Within r2SCAN, Nb4Cr2C3P3 (C2/c) is found to have a total magnetic moment of 4.35 μB per formula unit.
Within r2SCAN, La1 Nb1 Si1 (I4/mmm) is found to have a magnetic moment of 0.00 μB per formula unit.